First-principles data

DFT (r2SCAN) predicts that Cs2Pt(CN)4Br2 [C2/c] has a Cs 5p PDOS per atom integrated over occupied states of 6.0, an occupied Cs 5p band centre relative to the VBM of -6.03 eV, a Pt 5d PDOS per atom integrated over occupied states of 8.2, an occupied Pt 5d band centre relative to the VBM of -4.07 eV, a C 2p PDOS per atom integrated over occupied states of 2.6 and an occupied C 2p band centre relative to the VBM of -3.00 eV.
DFT (r2SCAN) predicts that MnCa3P3 [Imm2, No. 44] (remark: metallic, and in good metals electrons carry most of the heat) has a B/G of 2.06, a compressional wave velocity of 5.89 km/s, a transverse wave speed cT of 3.20 km/s, a mean sound speed of 3.57 km/s, a Debye temperature (ΘD) of 373 K and a minimum lattice thermal conductivity κ_min of 0.84 W/m·K.
DFT (r2SCAN) predicts that Bi2MgPtO6 [P21/c] has an effective mass of electrons at an angle of 9° to the crystallographic c axis of 0.70 m_0, an effective electron mass in the b direction of 0.82 m_0 and a conduction-band effective mass 9° off the bc-plane normal of 0.91 m_0.
HSE06 with spin–orbit coupling gives hole-type charge carriers in lead borophosphate [P3_121, No. 152] a Seebeck coefficient at 600 K and a carrier concentration of 1e+18 cm⁻³ of 787 μV K⁻¹, a Seebeck coefficient at 600 K and a carrier concentration of 1e+19 cm⁻³ of 589 μV K⁻¹, a Seebeck coefficient at 600 K and a carrier concentration of 1e+20 cm⁻³ of 391 μV K⁻¹ and a Seebeck coefficient at 600 K and a carrier concentration of 1e+21 cm⁻³ of 194 μV K⁻¹.